Computed values

MnGaN<sub>2</sub> (manganese gallium nitride) (Pna2<sub>1</sub>)
functional: r²SCAN
net moment: 0.00 μB/formula unit

MgNi<sub>8</sub> intermetallic (I4/mmm)
functional: PBEsol+SOC
magnetic moment: 3.59 μB per formula unit

Ta6SnSi2 (I4/mcm)
functional: r²SCAN
magnetic moment: 0.00 μB/formula unit

Ru<sub>2</sub>InSb<sub>5</sub> (ruthenium indium antimonide) (Cmc2<sub>1</sub>)
functional: r²SCAN+rVV10
net magnetic moment: 0.00 μB per formula unit

Cu<sub>2</sub>MoBr<sub>6</sub> (copper molybdenum bromide) (R-3)
functional: HSEsol
net magnetic moment: 2.00 μB/formula unit

MnCo<sub>2</sub>TiO<sub>6</sub> (manganese cobalt titanium oxide) (R3)
functional: PBE
remark: another spin order may be lower
net magnetic moment: 3.0 μB/formula unit

Fe5NiGa2 (I4/mmm)
functional: r²SCAN+rVV10
remark: another spin order may be lower
total spin moment per formula unit: 12.55 μB

Ti<sub>5</sub>B<sub>6</sub> (titanium boride) (Cmmm)
functional: r²SCAN
magnetic moment: 0.00 μB per formula unit

Mn<sub>3</sub>Co<sub>3</sub>Sn<sub>2</sub> intermetallic (Amm2)
functional: r²SCAN
remark: another spin order may be lower
magnetic moment per formula unit: 16.42 μB

calcium fluoride (CaF<sub>2</sub>) (Fddd)
functional: r²SCAN
total spin moment: 0.00 μB per formula unit

Sc5Al2O2 (Imma)
functional: r²SCAN
total spin moment: 0.00 μB/formula unit

W<sub>3</sub>NiB<sub>3</sub> (tungsten nickel boride) (Cmcm)
functional: r²SCAN
magnetic moment: 0.00 μB/formula unit

Dy<sub>5</sub>Bi<sub>4</sub>Te (dysprosium bismuth telluride) (I4/m)
functional: r²SCAN
remark: 4f moments left out
magnetic moment: 0.00 μB per formula unit

Li<sub>2</sub>Pt<sub>2</sub>ZnGe<sub>2</sub> (lithium platinum zinc germanide) (Pmm2)
functional: PBEsol
net moment per formula unit: 0.00 μB

Li<sub>7</sub>Fe<sub>9</sub>O<sub>16</sub> (lithium iron oxide) (P1)
functional: r²SCAN+U
net moment per formula unit: 3.00 μB

CsMgSc7Cr8F48 (R3m)
functional: r²SCAN+U
remark: the magnetic order is undecided
net moment per formula unit: 0.00 μB